First-principles data

Formula, Space group, Case, Functional, Remark, Result, experiment
beta-Ag₂CO₃, -, -, r2SCAN meta-GGA, -, energy above hull (E_hull) 28 meV/atom; cohesive energy 4.47 eV per atom; volumetric mass density 5.96 g/cc, Ag2CO3 (P21/m): density = 6077 kg/m³ (298 K)
SrNi2Ga2, Fddd, -, PET-OMat-S (machine-learned potential), -, G_VRH 10.80 GPa; E_Hill 30.70 GPa; νH 0.421; polycrystalline longitudinal elastic wave velocity vl 3.631 km/s; polycrystalline transverse sound velocity 1.338 km/s; θD from elastic constants 169.6 K, -
NbAs2, C2/m, -, PBEsol+DMFT at 600 K with a fixed double counting, -, "minimum of the magnetic-ion character at the VBM and at the CBM (DMFT, 0 if gapless or if the gap is set by a wide band) 0.00 %", -
hexagonal ScPtAs, "P6̄2m, no. 189", -, r2SCAN meta-GGA, -, scandium 3d occupation number per atom 1.9; Sc 3d-band center vs. EF (occupied states) -2.78 eV; platinum 5d occupation number per atom 8.9; Pt 5d-band center vs. EF (occupied states) -3.76 eV; arsenic 4s occupation number per atom 1.6; As 4s-band center vs. EF (occupied states) -12.37 eV, -
Ba₃Pt gate on HfO₂, -, -, r²SCAN with HSE06 band edges, a learned potential made the glass; doubtful, φBp 4.64 eV, -
monoclinic InAlTe₃, "Cc, no. 9", -, r²SCAN+rVV10, -, V/N 34.0 A^3/atom, -
tetragonal Ru₂CoNiAl₄, "P4/mmm, no. 123", -, MACE-MPA-0 (machine-learned potential), -, elastic constant C44 108.4 GPa; νH 0.250; polycrystalline longitudinal elastic wave velocity vl 6.830 km/s; polycrystalline transverse sound velocity 3.944 km/s; θD from elastic constants 557.2 K, -
Y2V3O9, P21, -, r²SCAN+U, -, V/N 11.4 A^3/atom, -
Cr2Mn3Al, P4/mmm, -0.75% biaxial strain in the (100) plane, TM, -, V/N 11.1 A^3/atom, -
monoclinic Sm₄N₂S₃, "C2/m, no. 12", conduction-band electrons, HSE06 hybrid DFT, -, thermopower at 300 K for a doping level of 1e+18 cm⁻³ -574 uV/K; thermopower at 300 K for a doping level of 1e+19 cm⁻³ -376 uV/K; thermopower at 300 K for a doping level of 1e+20 cm⁻³ -184 uV/K; thermopower at 300 K for a doping level of 1e+21 cm⁻³ -28 uV/K, -
monoclinic ZrSnO₄, "C2/c, no. 15", hole transport, HSE06 + spin-orbit coupling, -, thermopower at 300 K for a doping level of 1e+18 cm⁻³ 659 uV/K; thermopower at 300 K for a doping level of 1e+19 cm⁻³ 461 uV/K; thermopower at 300 K for a doping level of 1e+20 cm⁻³ 269 uV/K; thermopower at 300 K for a doping level of 1e+21 cm⁻³ 128 uV/K, -
orthorhombic CeAc₂N₃, "Cmc2₁, no. 36", -, r2SCAN meta-GGA, -, energy above hull (E_hull) 47 meV/atom; cohesive energy 5.61 eV per atom; volumetric mass density 7.55 g/cc; formation enthalpy with spin-orbit coupling -1.385 eV per atom, -